r²SCAN+U gives Ba2NiReO6 [Fm-3m] a highest pure quadrupole resonance frequency of oxygen of 0.947 MHz.
r²SCAN+U gives LiIn2CrCl6 [Fm-3m] a highest pure quadrupole resonance frequency of chlorine of 11.6 MHz.
DFT-r2SCAN predicts that TiRhSr₂O₆ [Fm3̄m, #225] has a highest pure quadrupole resonance frequency of oxygen of 1.51 MHz.